- Sc3CoC4 in Immm, spin-orbit: if heavy: isotropic Eliashberg theory in r2SCAN superconducting temperature by isotropic Eliashberg theory in r2SCAN, with any correction for spin-orbit coupling 0.5 K
- monoclinic Dy₃CS₂ in C2/m, spin-orbit: if heavy: isotropic Eliashberg theory in r2SCAN superconducting temperature by isotropic Eliashberg theory in r2SCAN, with any correction for spin-orbit coupling 0.0 K